Simulation summary

At the a model fitted to full electron-phonon transport (PBEsol, on bands fitted to HSE06's, with spin-orbit coupling) level, arsenopyrite-type RuSbS shows a peak directionally averaged thermoelectric power factor for holes, predicted by a model fit to full matrix elements of 21 μW/(cm K²) and a maximum n-type power factor (direction-averaged, from a model fitted to full matrix elements) of 5.7 μW/(cm K²).